Computed values

## tetragonal Mo2CuAl5 (P-4m2, no. 115)
PBEsol, quasi-harmonic to first order, at constant pressure, with the electrons' part, if any results
heat capacity at constant pressure at 300 K by PBEsol: 177.6 J/(mol K)

## cubic MgPd6BBi (F-43m, no. 216)
PBEsol, quasi-harmonic to first order, at constant pressure, with the electrons' part, if any results
heat capacity at constant pressure at 300 K by PBEsol: 216.0 J/(mol K)

## hexagonal Y5NiPb3 (P63/mcm, no. 193)
PBEsol, quasi-harmonic to first order, at constant pressure, with the electrons' part, if any results
heat capacity at constant pressure at 300 K by PBEsol: 226.8 J/(mol K)

## cubic sodium tungsten bronze Na3W4O12 (Im-3, no. 204)
PBEsol, quasi-harmonic to first order, at constant pressure, with the electrons' part, if any results
heat capacity at constant pressure at 300 K by PBEsol: 376 J/(mol K)